Computed values

We ran PET-MAD, harmonic, on a structure that the potential relaxed and DFT didn't on Sr2Mo2O5 [I4/mmm] and found that its lowest Γ-point optical phonon frequency from a machine-learned potential (negative if imaginary) is 40 1/cm, its maximum phonon frequency at Γ from a machine-learned interatomic potential (no NAC) is 582 1/cm, its lowest cell-doubling zone-boundary phonon frequency (MLIP, imaginary modes shown as negative) is -83 1/cm, its imaginary soft-mode frequency from an ML potential (most negative value, 0 if none) is -83 1/cm and its highest phonon frequency from a machine-learned interatomic potential is 632 1/cm.

We ran PET-MAD, harmonic, on a structure that the potential relaxed and DFT didn't on LaYCrO6 [P-1, triclinic] and found that its lowest Γ-point optical phonon frequency from a machine-learned potential (negative if imaginary) is 66 1/cm, its maximum phonon frequency at Γ from a machine-learned interatomic potential (no NAC) is 967 1/cm, its lowest cell-doubling zone-boundary phonon frequency (MLIP, imaginary modes shown as negative) is 41 1/cm, its imaginary soft-mode frequency from an ML potential (most negative value, 0 if none) is 0 1/cm, its highest phonon frequency from a machine-learned interatomic potential is 990 1/cm and its ⟨ω_ph⟩ (ML potential) is 356 1/cm.